compound & space group & case & functional & work of adhesion to Au(111) by a learned potential, on a structure that it relaxed and DFT didn't [J/m²] \\
\hline
Sr$_{2}$PdO$_{3}$ & Immm, #71 & partner: Au(111) & a learned potential, on a structure that it relaxed and DFT didn't & 0.69 \\